Crystal, Symmetry, Case, Method, Remark, Result
Ti5CoSn3, P63/mcm, -, r2SCAN meta-GGA, -, Co atomic magnetic moment μ(Co) 1.68 Bohr magnetons; Sn atomic magnetic moment μ(Sn) 0.04 Bohr magnetons
Ga6In2Se7S, P3m1, "arsenic substituting for selenium (site 3 of 7), site fraction 1/21", HLE16, doubtful, total magnetic moment per cell 1 Bohr magnetons
KCaAlH6, P312, -, HSE06 hybrid DFT, -, calculated minimum direct band gap 3.56 eV; calculated band gap with SOC 3.51 eV
CuRb2F4, Cmce, -, r2SCAN with spin–orbit coupling, -, Cu orbital moment for magnetization along the a axis 0.034 Bohr magnetons; orbital moment μL of Cu for b-axis magnetisation 0.061 Bohr magnetons
NpGa2PbBr8, P2/m, -, r2SCAN+rVV10 shifted to the HSE06 gap, -, "n (λ = 589 nm, E at 44° to a) 1.65; RI at 589 nm (43° from the c axis) 1.87; refractive index along the b axis at 589 nm 2.12"
Ca2Si, P4/n, -, diffusion Monte Carlo on cohesion (with LDA's fixed nodes), -, atomisation energy per atom calculated with diffusion QMC 3.09 eV per atom
Mg3BaGeN4, Cm, T/K = 300, r2SCAN meta-GGA, -, κ-weighted median phonon group velocity for transport along the most conductive direction 2.3 km s⁻¹; median heat-carrier lifetime in the most thermally conductive direction 5.9 ps
AlIn4Mg15, P4/mmm, -, r2SCAN meta-GGA, -, average volume per atom 21.9 A^3/atom
Sr2Bi2O2S3, C2/m, -, r2SCAN meta-GGA, -, one-dimensional rms displacement of Sr atoms at 0 K 0.043 angstrom; one-dimensional rms displacement of Bi atoms at 0 K 0.035 angstrom; one-dimensional rms displacement of O atoms at 0 K 0.059 angstrom; one-dimensional rms displacement of S atoms at 0 K 0.060 angstrom
ScSr2O3F, P4/nmm, conduction electrons, HSE06 with spin–orbit coupling, -, thermoelectric power at 300 K and a carrier density of 1e+18 cm⁻³ -395 μV/K; thermoelectric power at 300 K and a carrier density of 1e+19 cm⁻³ -205 μV/K; thermoelectric power at 300 K and a carrier density of 1e+20 cm⁻³ -67 μV/K
NiCo2, P-3m1, -, r2SCAN meta-GGA, -, magnetization M 1.43 Bohr magnetons per atom
InCe3Tl4S8, R-3m, -, r2SCAN+rVV10, -, D(EF) with spin-orbit interaction 0.33 per eV per atom
Al4CdAs4S, R3m, -, r2SCAN with spin–orbit coupling, -, "S (undoped, τ ∝ 1/DOS, 900 K) -480 μV/K"
CuPdHfMg, F-43m, -, r2SCAN meta-GGA, -, real dielectric function ε1(633 nm) -3.9; dielectric loss factor ε″ at 633 nm wavelength 6.8
Zn0.375Cd0.625Se/Zn0.375Mg0.625Se on InP(001), -, -, HSE06 with spin–orbit coupling, -, barrier height for electrons going from Zn0.375Cd0.625Se to Zn0.375Mg0.625Se 0.785 eV; barrier height for holes going from Zn0.375Cd0.625Se to Zn0.375Mg0.625Se 0.505 eV; calculated energy gap of Zn0.375Cd0.625Se 1.62 eV; calculated energy gap of Zn0.375Mg0.625Se 2.91 eV
Ba3SiO5(112)/LiTa3O8(110) heterojunction, -, -, r2SCAN+rVV10 with HSE06 band edges, -, barrier height for holes going from Ba3SiO5 to LiTa3O8 2.32 eV; barrier height for electrons going from LiTa3O8 to Ba3SiO5 2.35 eV